Calculated properties

Q: What does r2SCAN, harmonic, at constant volume give for trigonal Fe2Rh3Si (P-3m1)?
A: The lattice specific heat at 298 K in the harmonic approximation (r2SCAN) is 138.0 J/(mol K).

Q: What does r²SCAN give for MoCr5Ge2 (P-4m2)?
A: The E_coh per atom is 3.78 eV atom⁻¹, the DOS at E_F is 0.70 per eV per atom, the bare linear specific-heat coefficient γ_b is 13.20 mJ/(mol K²) and the crystallographic density D_x is 8.31 g/cm^3.